Calculated properties

Tc2O7 in Pbca by r2SCAN+rVV10 -> average Bader charge of Tc 2.64 e, average Bader charge of O -0.75 e
Nb2PdS5 in C2/m by r²SCAN -> average Bader charge of Pd 0.31 e, average Bader charge of Nb 1.77 e, average Bader charge of S -0.77 e